First-principles data

With PET-MAD-S 1.6 (machine-learned potential), we obtain for Ga2Sc3N5 [#12] a unit-cell volume of 213.0 Å³, a number of formula units Z of 2 and a volume per atom of 10.65 Å³.
With DFT (PBEsol), we obtain for NbTa2CaO8 [#8] a unit-cell volume of 340.7 Å³, a number of atoms in the cell of 24 and a volume per atom of 14.20 Å³.
With PET-OMAD-S (machine-learned potential), we obtain for LaSc3N4 [Cmmm] a unit-cell volume of 206.2 Å³ and a number of atoms in the cell of 16.
With DFT (r2SCAN), we obtain for W6Ta [P-1] a unit-cell volume (7 atoms) of 113.0 Å³.